PET-OMat-S+D3(BJ) (machine-learned potential) run on BiTe2Br4 in P-1 finished: conventional cell volume (14 atoms) = 498.7 Å³
DFT-LDA run on LiRhSc₂ in Fm3̄m finished: conventional cell volume = 263.1 Å³, number of formula units Z = 4, volume per atom = 16.44 Å³